Computed values

Compound	Symmetry	System	Method	Result
Rb3CeTb2S6	C2/m	-	r²SCAN+rVV10	magnetic moment at the cerium sites with the 4f moments of terbium omitted 0.99 Bohr magnetons
VCrGeC	P-3m1	ISPIN = 1	DFT (r2SCAN)	enthalpy of formation -0.2 eV/atom
RbTlCl3	R-3	-	r²SCAN+rVV10	computed lowest direct bandgap including spin-orbit interaction 2.09 eV
BaGdCl5	C2/c	-	r²SCAN+rVV10	B/G 2.43; longitudinal wave velocity 3.98 km/s; transverse sound velocity 2.05 km/s; mean sound velocity vm 2.30 km/s; ΘD 232 K; κL,min 0.52 W/(m·K)